DFT results

InBNSb [Cm]
functional: DFT-PBEsol
remark: doubtful: it relaxed to a cell whose proportions differ from the given one's by over 8%
unit cell volume: 145.6 Å³
number of formula units Z: 2

MgSn2I6 [C2/m]
functional: DFT (LDA)
unit cell volume (Z = 2): 636.6 Å³
volume per atom: 35.37 Å³

Ag3AuTeSe [R3]
functional: PET-OMat-S (machine-learned potential)
unit cell volume (hexagonal axes): 446.0 Å³
number of formula units Z: 3

Sc2In2Y3N7 [R3m]
functional: r²SCAN+D3(BJ)-ATM
unit cell volume (hexagonal axes, 42 atoms): 546.6 Å³

Ta2CdC [R-3m]
functional: DFT-r2SCAN
unit cell volume (hexagonal axes): 370.8 Å³
number of formula units Z: 6

CoS [P4/nmm]
functional: r²SCAN+rVV10
unit cell volume: 62.64 Å³
number of atoms in the cell: 4
volume per atom: 15.66 Å³

Y5Si2 [C2/m]
functional: DFT-r2SCAN
unit cell volume: 381.2 Å³
number of atoms in the cell: 14
volume per atom: 27.23 Å³

Ta6BSi2 [P-62m]
functional: DFT-PBEsol
unit cell volume: 136.2 Å³
number of formula units Z: 1
volume per atom: 15.14 Å³

Cs34Sr7S24 [P1]
functional: DFT-r2SCAN
unit cell volume: 2722 Å³
number of atoms in the cell: 65

KHSeO3 [P-1]
functional: DFT-r2SCAN
unit cell volume (12 atoms): 171.0 Å³
volume per atom: 14.25 Å³

Y2ScGaN4 [R3m]
functional: DFT-r2SCAN
unit cell volume (hexagonal axes): 300.4 Å³
number of formula units Z: 3
volume per atom: 12.52 Å³

KMo2O4 [P1]
functional: DFT-HSE06
unit cell volume: 188.3 Å³
number of formula units Z: 2